DFT results

tetragonal MgHgCd₂S₄ [I4̄2m, #121]
functional: r2SCANh
volume of the unit cell: 394.9 Å³
number of formula units Z: 2
volume per atom: 24.68 Å³

trigonal HfTaCN [P3m1, #156]
functional: MACE-MPA-0 (machine-learned potential)
volume of the conventional unit cell: 46.11 Å³
number of atoms in the cell: 4

LaScIn [P4/nmm]
functional: PBEsol
cell volume V: 172.1 Å³
number of formula units Z: 2

orthorhombic LiNbO₃ [Amm2, #38]
functional: PW91
cell volume (10 atoms): 126.8 Å³

trigonal InAlWSe₆ [P3̄1c, #163]
functional: PBEsol
unit cell volume (18 atoms): 411.0 Å³

BeGeP2 [Pmma]
functional: r²SCAN
cell volume V: 140.0 Å³
number of formula units Z: 2
volume per atom: 17.50 Å³

Sr2SSe [R-3m]
functional: optB88-vdW
volume of the unit cell (hexagonal axes, 12 atoms): 349.7 Å³
volume per atom: 29.14 Å³

tetragonal Hf₃ZrO₈ [P4̄m2, #115]
functional: PBEsol
unit cell volume: 131.9 Å³
number of formula units Z: 1
volume per atom: 10.99 Å³

Ti8N [P42/mnm]
functional: HSE06
volume of the conventional unit cell (18 atoms): 282.4 Å³
volume per atom: 15.69 Å³

MgCdZn2Te4 [Cm]
functional: r2SCAN+rVV10
cell volume V: 499.0 Å³
number of atoms in the cell: 16
volume per atom: 31.19 Å³

rhombohedral MgZnSSe [R3m, #160]
functional: rev-vdW-DF2
cell volume V (hexagonal axes): 276.0 Å³
number of atoms in the cell: 12

orthorhombic Sc₂ZrRh₃Ge₃ [Amm2, #38]
functional: r²SCAN
volume of the unit cell: 296.6 Å³
number of atoms in the cell: 18

Y4Zn3Ga [R-3m]
functional: PET-OMat-S (machine-learned potential)
unit cell volume (hexagonal axes, Z = 3): 549.7 Å³
volume per atom: 22.90 Å³

tetragonal MoNi₈ [I4/mmm, #139]
functional: PET-OMat-S (machine-learned potential)
unit cell volume (18 atoms): 201.6 Å³

RuMg [P4/mmm]
functional: r²SCAN
cell volume V (2 atoms): 30.50 Å³
volume per atom: 15.25 Å³

tetragonal LuPt₂Ni [P4/mmm, #123]
functional: MS2
cell volume V (4 atoms): 61.33 Å³
volume per atom: 15.33 Å³

orthorhombic YCo₆Ge₆ [Cmcm, #63]
functional: PBE
cell volume V: 706.7 Å³
number of atoms in the cell: 52

Zr3Hf3GeSi2 [P-62m]
functional: r²SCAN
volume of the conventional unit cell (Z = 1): 175.1 Å³

ZnPdAg3 [Cm]
functional: PBEsol
volume of the unit cell (30 atoms): 468.1 Å³

monoclinic MgZn₂O₃ [Cc, #9]
functional: SevenNet-l3i5 (machine-learned potential)
volume of the conventional unit cell: 296.4 Å³
number of formula units Z: 4

MgPb4Se4Te [I4mm]
functional: r²SCAN
volume of the conventional unit cell: 586.6 Å³
number of formula units Z: 2

Fe2CoPt [Pmmm]
functional: MACE-MPA-0 (machine-learned potential)
unit cell volume (4 atoms): 51.73 Å³

hexagonal close-packed Ru
functional: PBEsol
unit cell volume (2 atoms): 26.99 Å³

monoclinic Cs₂Cd₂SSe₂ [C2/m, #12]
functional: PET-OMAD-S (machine-learned potential)
volume of the unit cell (14 atoms): 455.2 Å³